First-principles data

crystal & symmetry & theory & result \\
\hline
Pd3Ag2Au3 & No. 71 & r²SCAN & stiffness coefficient c44 57.5 GPa; stiffness coefficient c55 66.6 GPa; stiffness coefficient c66 66.1 GPa \\
Ta4Mo3 & No. 166 & r²SCAN & stiffness coefficient c11 312 GPa; stiffness coefficient c12 201 GPa; stiffness coefficient c13 183 GPa; stiffness coefficient c33 339 GPa; stiffness coefficient c44 99.3 GPa; stiffness coefficient c14 -27.2 GPa \\
Ti2WMoC3 & No. 8 & r²SCAN & stiffness coefficient c44 155 GPa; stiffness coefficient c55 152 GPa; stiffness coefficient c66 181 GPa; stiffness coefficient c15 46.8 GPa; stiffness coefficient c25 4.0 GPa; stiffness coefficient c35 67.1 GPa \\
La4SnSe2S & No. 74 & r2SCAN+rVV10 & stiffness coefficient c11 115 GPa; stiffness coefficient c12 69.5 GPa; stiffness coefficient c13 17.7 GPa; stiffness coefficient c22 117 GPa; stiffness coefficient c23 20.3 GPa; stiffness coefficient c33 168 GPa \\